{"formula": "orthorhombic HgSn3Te3Se", "sg": "Amm2, #38", "case": "on the lattice of PbSn3Te3Se", "xc": "DFT (PBEsol)", "lowest optical phonon at the zone centre (negative if imaginary) [cm⁻¹]": -50.36}
{"formula": "Zn6S5Te", "sg": "Cm", "xc": "PET-OMat-S (machine-learned potential)", "lowest optical phonon at the zone centre (negative if imaginary) [cm⁻¹]": 43.92}